Calculated properties

compound  symmetry  theory  result
RbPr(CO3)2  C2/c  r2SCAN  electron mass in a direction 4° away from the perpendicular to the b–c plane 0.92 m_e; electron effective mass along b 1.0 m_e; electron effective mass along a direction 4° from [001] 3.0 m_e
SmSnF₇  #14  r2SCAN  electron effective mass me* at 3° from the (001) normal 0.75 m_e; electron effective mass along b 0.87 m_e; electron effective mass in a direction tilted 3 degrees from the a axis 0.94 m_e
ordered Cs₁.₅RbNa₀.₅As  #156  r2SCAN+rVV10  mn* parallel to the (001) plane 0.19 m_e; electron effective mass along c 0.18 m_e
CsKCuBr4  P21/m  r2SCAN+rVV10  electron effective mass along b 1.6 m_e; electron effective mass me* at 19° from the (001) normal 4.2 m_e; electron effective mass in a direction tilted 19 degrees from the a axis 5.3 m_e
C₄H₁₂F₆N₂Si  #15  r2SCAN+rVV10  electron effective mass me* at 13° from the (001) normal 0.79 m_e; electron effective mass along b 1.0 m_e; electron effective mass in a direction tilted 13 degrees from the a axis 2.2 m_e
Ti₂Sn(PO₄)₃  #167  r2SCAN+U  mn* parallel to the (001) plane 17 m_e; electron effective mass along c 4.6 m_e
ordered Cs₀.₇₅Li₀.₂₅F  #12  r2SCAN  electron effective mass in a direction tilted 4 degrees from the a axis 0.50 m_e; me* perpendicular to that axis 0.48 m_e
Cs₂NaTiF₆  #12  r2SCAN+U  electron effective mass along b 41 m_e
vanadium(V) oxide (V₂O₅)  #9  r2SCAN  electron effective mass along a direction 30° from [001] 0.80 m_e; electron effective mass along b 2.1 m_e; electron mass in a direction 30° away from the perpendicular to the b–c plane 4.0 m_e